Calculated properties

Task: estimate the r²SCAN result for a crystalline ScWN2/ZrO2 gate stack, with 4.5 O/nm² at the interface (remark: a learned potential made the glass).
Answer: Φm,vac (separated metal slab) 5.457 eV

Task: estimate the r2SCAN+U result for FePdO4 [#109].
Answer: net magnetization 0.7 μB/atom

Q: What does r²SCAN give for CaLaMgAg [#99]?
A: The Im ε_inter at ħω = 3 eV is 7.6 and the Im ε_inter at ħω = 5 eV is 3.6.

Task: estimate the r2SCAN+rVV10 result for titanium diselenide (TiSe2) [#166].
Answer: 3d-projected local density of states at the Fermi level per eV per titanium atom 0.39 and 4p-projected local density of states at the Fermi level per eV per selenium atom 0.073

Q: What does r²SCAN give for K2Li2GeO4 [#2]?
A: The electron effective mass along a direction 12° from [011] is 0.46 m_e, the me* at 10° from the (100) plane normal is 0.49 m_e and the electron effective mass at 24° from the normal to the ac plane is 0.51 m_e.

Task: estimate the vdW-DF2 result for Nd2Zr2O7 [Fd-3m] (remark: 4f levels left out).
Answer: calculated bandgap energy 3.6 eV

Task: estimate the HSE06 result for MgBe6C2N2 [R-3m].
Answer: bulk modulus K at the HSE06 level 204 GPa, HSE06 shear modulus G 207 GPa and HSE06 Young's modulus 465 GPa

Task: estimate the PBEsol result for ordered SrAu5Al0.5Ga0.5 [#115].
Answer: reflectance R at λ = 589 nm 63.12 % and extinction coefficient κ (λ = 193 nm) 1.545